When RbCaLaCl6 (P-31c) is calculated with r2SCAN + SOC, the spin-splitting energy ΔE (VB) is 0.00 meV, the k-linear spin-splitting coefficient of the valence band is 0.00 eV Å, the magnitude of the conduction-band spin splitting is 0.00 meV and the spin-splitting parameter α of the conduction band is 0.00 eV Å.
When calcium hafnate (CaHfO3) (P4/mbm, no. 127) is calculated with r2SCAN + SOC, the spin-splitting energy ΔE (VB) is 0.00 meV, the k-linear spin-splitting coefficient of the valence band is 0.00 eV Å, the magnitude of the conduction-band spin splitting is 0.00 meV and the spin-splitting parameter α of the conduction band is 0.00 eV Å.